Computed values

Formula  Space group  Theory  Remark  Result
Fe3Ni  Pm-3m  LDA  doubtful  volume of the unit cell 38.87 Å³; number of atoms in the cell 4; volume per atom 9.717 Å³
Cu2HgSiS4  I-42m  PBEsol  -  unit cell volume (16 atoms) 301.0 Å³
La2Ir2Pt4Zn  C2/m  PBEsol  -  conventional cell volume 329.1 Å³; number of atoms in the cell 18
V3W5  P4/mmm  r2SCAN  -  volume of the conventional unit cell 118.4 Å³; number of atoms in the cell 8
Sc2GeO4  Fd-3m  r2SCAN  -  volume of the conventional unit cell 737.5 Å³; number of atoms in the cell 56
rocksaline MgMoN2  -  SevenNet-0+D3(BJ) (machine-learned potential)  -  conventional cell volume 77.42 Å³; number of formula units Z 2
Al2In6P2Sb5As  Cm  PBEsol  -  unit cell volume 956.4 Å³; number of formula units Z 2
Pb2MnWO6  P21/c  r2SCAN  not the ground state  conventional cell volume (20 atoms) 263.2 Å³